First-principles data

Crystal; Space group; Method; Formation energy [eV/atom]
GaAlBP3; P3m1; GGA-PBEsol; -0.24
ordered Hf0.5Ti1.5N; Amm2; GGA-PBE; -1.29